crystal  space group  system  theory  remark  result
o-phosphorus pentoxide  -  absolute temperature 600 K  r²SCAN  -  C_V 2.70 MJ/(m³ K)
Ca2AuO2Cl  R-3m  +1% isotropic strain within the (0001) plane  r²SCAN  -  average volume per atom 19.1 Å^3/atom
Zr2Fe2GeSb  I-42d  ferromagnetic (001) planes stacked antiferromagnetically  LAK  -  net spin moment 0.00 μ_B/atom
calcium aluminum antimonide Ca5Al2Sb6  Pbam  -  r²SCAN  -  E_f -0.95 eV atom⁻¹
copper indium gallium telluride Cu2InGaTe4  I-42m  -  r²SCAN  without LO-TO splitting  highest Γ-point phonon frequency 214 cm-1
alpha-iron tetraphosphide  -  -  LAK  -  E_f -0.17 eV atom⁻¹
intermetallic Mg2NbIr2  Cmmm  -  r²SCAN  -  average atomic basin volume of magnesium from Bader analysis 10.1 Å^3; average atomic basin volume of niobium from Bader analysis 11.9 Å^3; average atomic basin volume of iridium from Bader analysis 28.0 Å^3
barium copper cadmium sulfide Ba2Cu2Cd2S5  C2/m  Cd vacancy  r2SCAN with HSE06 band edges  -  (1-/2-) defect level above the top of the valence band 0.58 eV; (1-/2-) defect level below the bottom of the conduction band 1.61 eV
SrMnIrSi2  I-4m2  -  r²SCAN  -  n(Mn 3d) per atom summed over filled states 5.8; barycentre of the filled part of the Mn 3d band referenced to the Fermi energy -2.88 eV; n(Ir 5d) per atom summed over filled states 8.2; barycentre of the filled part of the Ir 5d band referenced to the Fermi energy -3.46 eV; n(Si 3p) per atom summed over filled states 3.2; barycentre of the filled part of the Si 3p band referenced to the Fermi energy -3.46 eV
4H-SiC with a TiO1.22N0.52 overlayer  -  -  r2SCAN with hybrid band edges  a learned potential made the glass  valence band offset E_v(semiconductor) − E_v(insulator) 0.777 eV
calcium magnesium tungsten nitride Ca2MgWN4  Pmn2_1  -  r²SCAN  -  ε_∞ 4.68; ionic dielectric constant ε_ion 5.09; refractive index (RI) 2.16; Δn 0.051; below-bandgap Fresnel reflectance 0.135; electronic polarizability 16.2 Å³ per formula unit
AgGaGeSe4  I-4  -  r2SCAN + spin-orbit coupling  -  S (undoped, τ ∝ 1/DOS, 900 K) -858 μV/K
α-Bi2O2(SeO3)  Aem2  -  PBE0  -  theoretical bandgap 4.93 eV
strontium silver neptunium sulfide Sr2Ag2NpS5  C2/m  -  HSE06  -  theoretical minimum direct band gap 2.09 eV
intermetallic IrNiCuAl3  P4mm  -  vdW-DF2  without LO-TO splitting  highest Γ-point phonon frequency 352 cm-1
cesium chromium sulfide Cs2CrS4  Pnma  -  r2SCAN+rVV10  -  theoretical bandgap 1.13 eV
In2B2PSb3  R3m  -  HSE06  -  DOS near E_F (about ±0.2 eV) 0.103 states/eV per atom
C19H11Cl2F3N4O  Cc  -  r2SCAN+rVV10  -  n(N 2p) per atom summed over filled states 3.4; VBM-referenced center of mass of the occupied N 2p partial DOS -4.74 eV; n(Cl 3p) per atom summed over filled states 5.0; VBM-referenced center of mass of the occupied Cl 3p partial DOS -3.14 eV; n(F 2p) per atom summed over filled states 5.2; VBM-referenced center of mass of the occupied F 2p partial DOS -5.90 eV
LaNiPdAs2  P4/nmm  -  r²SCAN  -  DOS at the Fermi level 0.36 per eV per atom
ordered MoSe0.5S1.5  P3m1  -  r²SCAN  -  hole Fröhlich mass 0.83 m₀; electron Fröhlich mass 0.91 m₀
strontium lead nickel oxide Sr2PbNiO5  Cmc2_1  -  r2SCAN+U  -  ΔE to next VB (same spin) 0.05 eV
C10H8Br2HgN2S2  C2/c  -  r2SCAN+rVV10  -  E_f -0.03 eV atom⁻¹
intermetallic EuMgPb2  P4/mmm  -  r²SCAN  -  magnitude of the Mg quadrupole coupling constant 1.02 MHz; highest-frequency Mg NQR line 0.306 MHz; V_zz(Pb) -37.9 ×10²¹ V/m²; (V_xx − V_yy)/V_zz at the Pb site 0.95
CuSb6O8(SO4)2(0 1 -1) slab  P-1  top layer O, then OS, from the bulk band edges  r2SCAN+rVV10  -  surface ionization potential (IP) 7.19 eV
NbRuAs  P-62m  -  r²SCAN  -  n(As 4p) per atom summed over filled states 3.4; barycentre of the filled part of the As 4p band referenced to the Fermi energy -5.37 eV
radium tin telluride Ra3Sn2Te6  R-3c  (10-14) slab  r²SCAN  -  γ_surf 0.27 J/m^2
Fe (110) on a GeO2 (110) (rutile type) substrate  -  -  r2SCAN+rVV10  this method failed a lab check: a work of adhesion's change between two substrates  work of interfacial separation per unit area 1.96 J/m^2; W_ad (capped at 2γ_metal) 1.96 J/m^2; angle of contact 108 degrees
PbTa2O6 (lead metatantalate)  P4/mmm  -  r²SCAN  -  shear modulus 96 GPa; tensile modulus 250 GPa
barium bismuth fluoride Ba5Bi3F  I4/mcm  -  r2SCAN+rVV10  -  electron eff. mass (ab plane) 0.34 m₀; electron effective mass m_e* along the c direction 0.73 m₀
orthorhombic bismuth metasilicate  Cmc2_1  -  PBEsol  -  min. optical phonon freq. at Γ (imag. as negative) 59.81 cm-1; average high-frequency dielectric constant 5.013; polarization-averaged long-wavelength refractive index 2.239
SbH3SO4F6  P-1  -  r2SCAN+rVV10  -  shear modulus 9.0 GPa; tensile modulus 22.6 GPa; Poisson ratio 0.25; crystal density 3.22 g/cc; hydrostatic bulk modulus 15.1 GPa; Ranganathan–Ostoja-Starzewski anisotropy index 2.3
La3Zn2Sb3O14  R-3m  -  r²SCAN  -  conduction-band effective mass 0.39 m₀